As$_{7}$InSe$_{12}$ [Pmc2$_{1}$, orthorhombic] | r²SCAN+rVV10 | unit cell volume (40 atoms): 1016 Å³
O$_{48}$PdSi$_{16}$Sn$_{7}$ [P2, monoclinic] | r2SCAN | unit cell volume: 865.4 Å³ | number of formula units Z: 1 | volume per atom: 12.02 Å³
MnO$_{4}$Os [I4$_{1}$md, tetragonal] | r²SCAN+U | unit cell volume (24 atoms): 254.4 Å³ | volume per atom: 10.60 Å³
B$_{2}$MoSc [Amm2, orthorhombic] | N12 | unit cell volume: 89.38 Å³ | number of atoms in the cell: 8
Cl$_{4}$CuLi$_{3}$ [R3m, rhombohedral] | PBEsol | unit cell volume (hexagonal axes, 24 atoms): 470.4 Å³
CCr$_{2}$Ga [R3m, rhombohedral] | PBEsol | unit cell volume (hexagonal axes, 12 atoms): 128.7 Å³ | volume per atom: 10.73 Å³
α-AlCe$_{3}$ | r²SCAN0 | unit cell volume (Z = 2): 244.3 Å³ | volume per atom: 30.54 Å³
Cu8In [I4/mmm] | HISS | unit cell volume (18 atoms): 233.5 Å³
Li3Cr2O5 [P-1] | r²SCAN+U | unit cell volume: 168.4 Å³ | number of formula units Z: 2
KMgSb [P4/nmm, tetragonal] | HSE06 | unit cell volume (6 atoms): 191.9 Å³
NbW$_{3}$ [P4/mmm, tetragonal] | r²SCAN+rVV10 | unit cell volume: 65.23 Å³ | number of atoms in the cell: 4 | volume per atom: 16.31 Å³
Pb$_{2}$Sn$_{2}$Ta$_{11}$Ti [C2, monoclinic] | r2SCAN | unit cell volume (32 atoms): 601.3 Å³ | volume per atom: 18.79 Å³
KNbO$_{3}$ [R$\bar{3}$, rhombohedral] | PBEsol | unit cell volume (hexagonal axes): 450.3 Å³ | number of atoms in the cell: 30
Co2Pt3Ni4 [C2/m] | r2SCAN | unit cell volume (Z = 2): 222.4 Å³ | volume per atom: 12.36 Å³
Nb$_{2}$RhS$_{6}$ [C2/m, monoclinic] | r²SCAN+D3(BJ) | unit cell volume: 341.9 Å³ | number of atoms in the cell: 18
Au$_{2}$Nb [Immm, orthorhombic] | PBEsol | unit cell volume: 100.8 Å³ | number of atoms in the cell: 6